First-principles data

| Formula | Space group | Theory | Result |
|---|---|---|---|
| Lu<sub>5</sub>Ge<sub>3</sub> | P6<sub>3</sub>/mcm, #193 | r2SCAN meta-GGA | unit cell volume (Z = 2) 364.2 Å³ |
| LiNbO3-type zinc metagermanate | R3c, #161 | LAK | unit cell volume (hexagonal axes) 291.3 Å³; number of formula units Z 6; volume per atom 9.708 Å³ |
| Ca3Co4Ga2 | C2/m | r2SCAN meta-GGA | volume of the unit cell (18 atoms) 340.0 Å³ |
| In<sub>2</sub>TeS<sub>4</sub> | I4/m, #87 | DFT (PBEsol) | unit cell volume (14 atoms) 355.0 Å³ |
| (NH<sub>4</sub>)<sub>2</sub>K<sub>10</sub>LiZn<sub>6</sub>RhF<sub>28</sub> | P1, #1 | r²SCAN+rVV10 | unit cell volume (56 atoms) 687.7 Å³ |
| ZrTi<sub>2</sub>S<sub>3</sub>Se<sub>3</sub> | P3m1, #156 | r²SCAN+D3(BJ) | unit cell volume 195.5 Å³; number of atoms in the cell 9; volume per atom 21.72 Å³ |
| Hf5S6Se4 | C2/m | PET-OMat-S+D3(BJ) (machine-learned potential) | cell volume V 683.9 Å³; number of atoms in the cell 30 |
| CdPbF<sub>6</sub> | R-3, #148 | r2SCAN meta-GGA | cell volume V (hexagonal axes, Z = 3) 374.6 Å³; volume per atom 15.61 Å³ |
| C<sub>12</sub>H<sub>8</sub>N<sub>2</sub>O<sub>7</sub>S | Cc, #9 | r²SCAN+rVV10 | unit-cell volume 1250 Å³; number of atoms in the cell 120 |
| Au<sub>3</sub>Ga<sub>2</sub>B | Pmm2, #25 | HISS+SOC | unit cell volume 95.53 Å³; number of atoms in the cell 6; volume per atom 15.92 Å³ |
| BeB<sub>2</sub>S<sub>4</sub> | Pc, #7 | r2SCAN meta-GGA | cell volume 398.4 Å³; number of atoms in the cell 28 |
| Hf<sub>3</sub>ZrPd<sub>4</sub>Cu<sub>4</sub>In<sub>4</sub> | P-43m, #215 | PET-MAD-S 1.6 (machine-learned potential) | cell volume V 270.6 Å³; number of formula units Z 1; volume per atom 16.92 Å³ |
| ScLiC2 | P4/nmm | DFT (PBE) | unit cell volume 86.76 Å³; number of formula units Z 2; volume per atom 10.84 Å³ |
| SnTe<sub>3</sub> | P4/mmm, #123 | r2SCAN meta-GGA | volume of the unit cell 129.4 Å³; number of atoms in the cell 4 |
| Pb3TaTi2O9 | P-3m1 | DFT (PBEsol) | unit-cell volume 186.3 Å³; number of atoms in the cell 15 |
| MgH<sub>2</sub>P<sub>2</sub>O<sub>5</sub> | I4<sub>1</sub>, #80 | DFT (PBE) | unit cell volume (40 atoms) 1276 Å³; volume per atom 31.91 Å³ |